First-principles data

DFT (r2SCAN) gives CdInAlSnN4 (#82) a unit cell volume of 225.0 Å³, a number of formula units Z of 2 and a volume per atom of 14.06 Å³.

DFT (LDA) gives TiAl2 (Cmcm) a conventional cell volume (12 atoms) of 184.5 Å³.

DFT-PBEsol gives Mg5GaSn (#123) a volume of the unit cell of 153.4 Å³ and a number of formula units Z of 1.

HSE12s predicts that ScMnRh2 (P4/mmm) has a unit cell volume (Z = 1) of 61.78 Å³ and a volume per atom of 15.45 Å³.

CHGNet 0.3.0 (machine-learned potential) gives AlB2-type hafnium diboride (#191) a unit cell volume of 29.95 Å³, a number of atoms in the cell of 3 and a volume per atom of 9.984 Å³.

DFT (r2SCAN) gives La2Pd3AuSi4 (#115) a unit cell volume of 186.2 Å³, a number of atoms in the cell of 10 and a volume per atom of 18.62 Å³.

revPBE gives MgZnO2 (#156) a conventional cell volume of 50.30 Å³, a number of atoms in the cell of 4 and a volume per atom of 12.58 Å³.

GFN1-xTB (tight binding) predicts that Sn2PbSiGe4 (Pm) has a unit cell volume (8 atoms) of 221.9 Å³.

PET-OMat-S (machine-learned potential) gives CuO (copper(II) oxide) (#136) a volume of the unit cell of 97.23 Å³, a number of atoms in the cell of 8 and a volume per atom of 12.15 Å³.

hybrid DFT (HSE06) predicts that NaReO4 (sodium perrhenate) (#62) has a conventional cell volume (Z = 4) of 425.0 Å³ and a volume per atom of 17.71 Å³.

DFT (r2SCAN) gives GaAl2F7 (#26) a conventional cell volume (20 atoms) of 244.2 Å³.

DFT (r2SCAN) predicts that AuCuBr6 (#148) has a unit-cell volume (hexagonal axes) of 647.1 Å³ and a number of atoms in the cell of 24.

DFT (LDA) predicts that TaWAl6 (#123) has a unit cell volume (8 atoms) of 119.7 Å³.

DFT (LDA) gives Cd3HgSeTe3 (#160) a unit cell volume (hexagonal axes) of 762.2 Å³ and a number of formula units Z of 3.

DFT (r2SCAN) predicts that Sr2Co2ScN3 (P2/m) has a cell volume of 1291 Å³ and a number of atoms in the cell of 80.

GFN1-xTB (tight binding) gives TiVN (#65) a volume of the unit cell of 126.0 Å³ and a number of formula units Z of 4.

r2SCAN+rVV10 predicts that alpha-aluminium sulphide (#169) has a unit cell volume (30 atoms) of 641.4 Å³ and a volume per atom of 21.38 Å³.

hybrid DFT (HSE06) predicts that WRhCu2 (#123) has a unit-cell volume of 53.63 Å³ and a number of atoms in the cell of 4.

HISS predicts that TaMoW2 (Fm-3m) has a conventional cell volume of 257.1 Å³ and a number of atoms in the cell of 16.

DFT (r2SCAN) predicts that CrNiIr2 (#47) has a volume of the conventional unit cell of 51.72 Å³ and a number of atoms in the cell of 4.

PET-OMat-S (machine-learned potential) gives Mn4Ir2Co4CuAuAl4 (#121) a unit-cell volume (32 atoms) of 414.9 Å³.

hybrid DFT (HSE06) predicts that FeCo2Pb (#225) has a volume of the unit cell (Z = 4) of 230.6 Å³.

MACE-MPA-0+D3(BJ) (machine-learned potential) gives CsCl3 (#166) a volume of the unit cell (hexagonal axes, Z = 3) of 583.2 Å³.

hybrid DFT (HSE06) gives NbIr2Co (#123) a conventional cell volume (Z = 1) of 54.86 Å³.